Simulation summary

trigonal AgCl$_6$RbSi (space group P312); DFT (LDA); mean electron mass 0.76 m_e
tetragonal CuMnRbTe$_2$ (space group I$\bar{4}$m2); r²SCAN+rVV10; mean electron mass 1.10 m_e
rhombohedral GeInSe (space group R$\bar{3}$m); r²SCAN+rVV10, without spin-orbit coupling, over all directions; mean electron mass 0.07 m_e
wolframite-type InO$_4$Ta; WC; mean electron mass 1.01 m_e
CO2 (space group P42/mnm), at 2 GPa; DFT (LDA); mean electron mass 0.97 m_e
orthorhombic La$_3$O$_6$V (space group Cmc2$_1$); r²SCAN+U; mean electron mass 2.40 m_e
monoclinic C$_9$H$_{16}$O$_5$S (space group P2$_1$); r²SCAN+rVV10; mean electron mass 2.00 m_e
rhombohedral SSeSr$_2$ (space group R3m); r²SCAN+rVV10; mean electron mass 0.58 m_e
Li2PmYS4 (space group P2/m); DFT-r2SCAN; mean electron mass 0.52 m_e
tetragonal Mo$_2$O$_8$PbSr (space group I$\bar{4}$m2); DFT-r2SCAN; mean electron mass 2.00 m_e
AcCuSO6 (space group P312); DFT-r2SCAN; mean electron mass 1.80 m_e
monoclinic Cs$_2$NaSe$_2$ (space group C2/m); r²SCAN+rVV10; mean electron mass 0.99 m_e
monoclinic Pb$_2$Rb$_2$SeTe$_2$ (space group C2/m); r²SCAN+rVV10; mean electron mass 0.62 m_e
monoclinic C$_8$H$_7$NS$_2$ (space group P2$_1$); r²SCAN+D3(BJ) (remark: doubtful); mean electron mass 4.05 m_e
tetragonal Mg$_{30}$MnO$_{32}$Zn (space group P4/mmm); r²SCAN+U; mean electron mass 0.38 m_e
C16H12CoN2O4 (space group Cc); r²SCAN+rVV10; mean electron mass 1.30 m_e
monoclinic AgCl$_8$K$_2$Pu (space group P2/m); r²SCAN+rVV10; mean electron mass 1.60 m_e
orthorhombic Ca$_2$Fe$_2$O$_5$ (space group Fmmm); r²SCAN+U; mean electron mass 4.60 m_e
rhombohedral Ag$_6$F$_8$Sr (space group R$\bar{3}$); DFT-r2SCAN; mean electron mass 0.63 m_e
monoclinic C$_2$H$_7$ClN$_4$S (space group P2$_1$/c); r²SCAN+rVV10; mean electron mass 5.80 m_e
rhombohedral Br$_6$KTbTl$_2$ (space group R3); r²SCAN+rVV10; mean electron mass 1.80 m_e
ScGaH4F2 (space group I4/mmm); DFT-PBEsol; mean electron mass 1.32 m_e
hexagonal BaGeO$_4$Zn (space group P6$_3$); DFT-r2SCAN; mean electron mass 0.40 m_e
monoclinic AgCa$_2$P (space group P2$_1$/m); DFT-r2SCAN; mean electron mass 0.32 m_e